Calculated properties

scheelite-type ZrGeO4, temperature: 600 | Boltzmann equation in PET-MAD (on a structure that the potential relaxed and DFT didn't) | average κL at 600 K (MLIP, BTE): 6.70 W/(m·K) | κL along the highest-κL direction (BTE, MLIP, 600 K): 7.70 W/(m·K) | smallest eigenvalue of κ_lat (ML potential, phonon BTE, T = 600 K): 4.70 W/(m·K) | MLIP-based Boltzmann-transport lattice thermal conductivity anisotropy (highest/lowest direction) at 600 K: 1.64 | average isotopically pure lattice thermal conductivity at 600 K (BTE, machine-learning potential): 6.70 W/(m·K) | mean relative phonon linewidth at 600 K (BTE, machine-learning potential): 2.5 %